cubic tin monophosphide / DFT-PBE / cell volume (8 atoms): 178.9 Å³
Na2YTe2F (space group Cmmm) / PET-MAD-S 1.6 (machine-learned potential) / cell volume V: 342.2 Å³ / number of formula units Z: 2 / volume per atom: 28.52 Å³
NaNCO (space group R3m) / DFT-PBEsol / volume of the unit cell (hexagonal axes): 169.6 Å³ / number of formula units Z: 3
cadmium telluride (CdTe) (space group P63/mmc) / PBE+D3(BJ) / unit-cell volume: 110.7 Å³ / number of atoms in the cell: 4
Pb3Pd2 (space group P63/mmc) / PET-OMAD-S (machine-learned potential) / cell volume (Z = 2): 235.7 Å³ / volume per atom: 23.57 Å³
MnCu3Se2S2 (space group Cmm2) / DFT-r2SCAN / unit cell volume (16 atoms): 333.6 Å³
AlSc4N5 (space group I4/m) / DFT-PBEsol / conventional cell volume: 213.7 Å³ / number of formula units Z: 2 / volume per atom: 10.69 Å³
RuWTa4 (space group P4/mmm) / PET-OMat-S (machine-learned potential) / cell volume V (Z = 1): 102.5 Å³ / volume per atom: 17.09 Å³
In2Ni8CoLa (space group P4/mbm) / DFT-PBE / unit cell volume (24 atoms): 337.0 Å³
Th5InTe4 (space group P2/m) / r2SCAN+rVV10 / cell volume V (20 atoms): 572.0 Å³ / volume per atom: 28.60 Å³
body-centered cubic gold / DFT-PBE / cell volume: 36.04 Å³ / number of atoms in the cell: 2
Y2PoTe (space group P4/mmm) / rev-vdW-DF2 / cell volume V (4 atoms): 121.6 Å³
CuPt6Fe (space group P4/mmm) / DFT-r2SCAN / unit cell volume: 116.3 Å³ / number of atoms in the cell: 8
Pt4LaCs (space group R-3m) / r2SCAN+rVV10 / unit-cell volume (hexagonal axes, 36 atoms): 751.7 Å³
Zr2CO (space group P4/mmm) / DFT-PBEsol / unit cell volume (4 atoms): 48.85 Å³
GeSi3O8 (space group Pmmm) / DFT-PBEsol / conventional cell volume: 98.91 Å³ / number of formula units Z: 1 / volume per atom: 8.242 Å³
post-perovskite magnesium metagermanate (space group Cmcm) / r2SCAN+rVV10 / cell volume V: 180.6 Å³ / number of atoms in the cell: 20
TiGa2S5 (space group P-3m1) / r2SCAN+rVV10 / conventional cell volume: 153.6 Å³ / number of formula units Z: 1
LaCo3Cu2 (space group P6/mmm) / DFT-r2SCAN / unit-cell volume: 89.58 Å³ / number of formula units Z: 1
Cu5Sc (space group P6/mmm) / WC / unit cell volume (Z = 1): 81.94 Å³
SnHf2GeO8 (space group Immm) / r2SCAN+rVV10 / cell volume: 276.3 Å³ / number of formula units Z: 2
AgPt4Y (space group F-43m) / DFT-PBEsol / unit cell volume (24 atoms): 417.2 Å³ / volume per atom: 17.38 Å³
VTaCSi (space group R3m) / DFT-PBE / conventional cell volume (hexagonal axes, 12 atoms): 155.4 Å³ / volume per atom: 12.95 Å³
famatinite (Cu3SbS4) / DFT-r2SCAN / cell volume: 309.9 Å³ / number of formula units Z: 2